{"compound": "LiH3NBr", "space_group": "#4", "method": "OFR2", "remark": "doubtful: it includes the strain energy of another functional's geometry", "ΔE_f [eV atom⁻¹]": -0.84}
{"compound": "MoFeGe", "space_group": "#216", "method": "DFT (r2SCAN)", "single-crystal elastic constant C11 [GPa]": 368, "single-crystal elastic constant C12 [GPa]": 145, "single-crystal elastic constant C44 [GPa]": 103}
{"compound": "IrGa2Sn", "space_group": "#63", "method": "DFT (r2SCAN)", "average Ir Bader charge [e]": -1.35, "average Ga Bader charge [e]": 0.31, "average Sn Bader charge [e]": 0.73}
{"compound": "rock-salt VN", "space_group": "Fm-3m", "method": "DFT (r2SCAN)", "colour parameter L*": 72, "a* (CIELAB colour)": 4, "b*": 1, "C*": 4}
{"compound": "RhPtAg", "space_group": "#129", "method": "DFT (r2SCAN)", "Rh–Rh nearest-neighbor distance [angstrom]": 2.65, "minimum rhodium–platinum bond distance d_min [angstrom]": 2.74, "Ag–Ag nearest-neighbor distance [angstrom]": 2.75}
{"compound": "BaIrIn", "space_group": "P21/c", "method": "DFT (r2SCAN)", "number of electrons in occupied 5p states per In atom": 2.3, "E_F-referenced center of mass of the occupied In 5p partial DOS [eV]": -2.28}
{"compound": "LuHAt2", "space_group": "P63/mmc", "method": "HSE06+D3(BJ)", "calculated E_g [eV]": 3.16}
{"compound": "Ca3SbBr3", "space_group": "Pm-3m", "method": "DFT (r2SCAN)", "hole conductivity effective mass (directional harmonic mean) [m_0]": 0.372}
{"compound": "K2Zn(H2P2O7)2·2H2O", "space_group": "#2", "system": "barium dopant on a potassium site, under the most favorable growth conditions for the defect", "method": "r²SCAN with HSE06 band edges", "formation energy with the Fermi level at midgap [eV]": 1.07}
{"compound": "amorphous Sn0.14Ge0.17Se0.69", "method": "DFT (r2SCAN)", "remark": "a learned potential made the glass", "ε_s": 11.199}
{"compound": "HgGeSe(100) surface", "space_group": "#11", "system": "film 15.7 angstroms in thickness", "method": "DFT (r2SCAN)", "remark": "doubtful: this method may have relaxed the cell to another structure than the given one", "E_vac − E_CBM [eV]": 4.24}
{"compound": "Ag2ZnSiO4", "space_group": "#82", "method": "DFT (r2SCAN)", "remark": "signs depend on the cell's orientation", "electro-optic tensor element r63 [pm/V]": 6.11, "electro-optic tensor element r41 [pm/V]": 4.10, "electro-optic tensor element r13 [pm/V]": -0.50, "electro-optic tensor element r51 [pm/V]": 0.31}
{"compound": "Bi3SbSe6(10-17) surface", "space_group": "#160", "method": "r²SCAN+rVV10", "specific surface energy [J m-2]": 0.45}
{"compound": "C36H30Cl6Te3", "space_group": "#148", "method": "r²SCAN+rVV10", "average C Bader charge [e]": -0.09, "average H Bader charge [e]": 0.08, "average Te Bader charge [e]": 1.49, "average Cl Bader charge [e]": -0.59}
{"compound": "Li7O2Cl3", "space_group": "#139", "system": "pressurized to 3 GPa", "method": "DFT-PBEsol", "wavenumber of the lowest-lying optical phonon at the Brillouin zone centre (negative if imaginary) [cm-1]": 109.9, "average electronic part of the relative permittivity": 3.214, "n_avg (long-wavelength limit, mean over directions)": 1.793, "Δn (n_e − n_o)": -0.004}
{"compound": "CuAgAuZn3", "space_group": "P21/m", "method": "DFT (r2SCAN)", "plasma frequency [eV]": 8.09, "v_F,rms [×10⁵ m/s]": 11.7, "ρ_0 × λ [×10⁻¹⁶ Ω m²]": 9.18, "lowest plasma frequency ω_p [eV]": 7.71, "highest plasma frequency ω_p in any direction [eV]": 8.45, "ρλ along the most favorable axis [×10⁻¹⁶ Ω m²]": 8.63}